Calculated properties

We ran PBE on orthorhombic Sb2Se3 (Pnma) and found that its unit cell volume is 599.2 Å³ and its number of formula units Z is 4.
When SrScGa (#129) is calculated with r2SCAN, the unit cell volume is 168.2 Å³, the number of formula units Z is 2 and the volume per atom is 28.04 Å³.
When Nb5SeO (#65) is calculated with rVV10, the volume of the unit cell is 518.6 Å³, the number of formula units Z is 4 and the volume per atom is 18.52 Å³.
When L12 TmPt3 is calculated with vdW-DF2, the cell volume V is 75.64 Å³ and the number of atoms in the cell is 4.